DFT results

r2SCAN meta-GGA predicts that Zn2CuY2 (Immm) has a small-sphere absorption in water over the 400–700 nm range of 27 μm²/μm³ and a small-sphere absorption in water over the 700–1350 nm range of 5.1 μm²/μm³.